Calculated properties

Ba6Br2ClN3 [P-3m1, #164] / r2SCAN+rVV10 / distance between the nearest barium and nitrogen atoms 2.78 Å / distance between the nearest barium and chlorine atoms 3.31 Å / distance between the nearest barium and bromine atoms 3.43 Å
Sr(BrO3)2 (strontium bromate) [Cc, #9] / r2SCAN meta-GGA / distance between the nearest bromine and oxygen atoms 1.65 Å / distance between the nearest strontium and oxygen atoms 2.52 Å
Cl2K5O2Rb [Amm2, #38] / r2SCAN+rVV10 / distance between the nearest potassium and oxygen atoms 2.56 Å / distance between the nearest rubidium and oxygen atoms 2.73 Å / distance between the nearest potassium and chlorine atoms 3.14 Å
demicheleite-(Cl) (BiSCl) [Pnma] / r2SCAN+rVV10 / distance between the nearest bismuth and sulfur atoms 2.62 Å / distance between the nearest bismuth and chlorine atoms 2.91 Å